compound  space group  method  result
Ca3CrN4  P-421c  r²SCAN  unit cell volume 218.2 Å³; number of atoms in the cell 16
BaCd2Sb2  P-3m1  MACE-MPA-0 (machine-learned potential)  unit cell volume (Z = 1) 166.1 Å³
Ca2MgIr2  C2/c  r²SCAN  conventional cell volume (Z = 4) 434.4 Å³
Mg6FeCoC8  P-1  PET-OMat-S (machine-learned potential)  volume of the conventional unit cell (16 atoms) 187.2 Å³
In4As3P  P-43m  PBE  conventional cell volume (8 atoms) 232.8 Å³
zirconium silicate  F-43m  SevenNet-l3i5 (machine-learned potential)  unit cell volume 577.7 Å³; number of atoms in the cell 24
In2Ga2AlN5  R-3m  PBEsol  cell volume V (hexagonal axes) 313.3 Å³; number of formula units Z 3
MgNi3P2  C2/m  r²SCAN  unit cell volume (Z = 6) 448.6 Å³
Cs4Ca3I10  I4/mmm  r2SCAN+rVV10  cell volume V 1603 Å³; number of atoms in the cell 34; volume per atom 47.16 Å³
PbAg2IrF8  P2/m  r²SCAN  volume of the conventional unit cell 175.8 Å³; number of formula units Z 1
beta-molybdenum disilicide  P6222  r2SCAN+D3(BJ)  volume of the conventional unit cell (9 atoms) 117.9 Å³
Hf2IrHg  P4/nmm  r²SCAN  volume of the unit cell 154.7 Å³; number of atoms in the cell 8
Ni5Pd  R32  EAM (force field)  conventional cell volume (hexagonal axes) 211.4 Å³; number of atoms in the cell 18
MnGa7Mo8O32  Fmm2  r2SCAN+U  unit-cell volume (192 atoms) 2041 Å³
Mg2SSe  P3m1  PBEsol  volume of the conventional unit cell 97.07 Å³; number of atoms in the cell 4
Li5Fe7O12  C2  r2SCAN+U  cell volume V (48 atoms) 440.2 Å³; volume per atom 9.170 Å³
Lu(BF4)F2  P-4  r²SCAN  unit cell volume 109.5 Å³; number of atoms in the cell 8
PbThO4  P21/c  HSE06+D3  unit cell volume (Z = 4) 338.6 Å³
CdZn3Te4  Cm  PBEsol  cell volume V 471.3 Å³; number of formula units Z 2
SrSnS2  P21/m  HSE06  volume of the conventional unit cell 213.0 Å³; number of atoms in the cell 8
Cr8PaTiSn7As7O48  C2  r2SCAN+U  cell volume 1518 Å³; number of formula units Z 2
K4ZrTe4  P-421c  PBE  volume of the unit cell 789.8 Å³; number of atoms in the cell 18; volume per atom 43.88 Å³
Cd8S7Se  P3m1  MACE-MPA-0 (machine-learned potential)  unit cell volume 428.3 Å³; number of atoms in the cell 16; volume per atom 26.77 Å³
Sc8HfB12N2F  P-3m1  PBEsol  cell volume (24 atoms) 246.5 Å³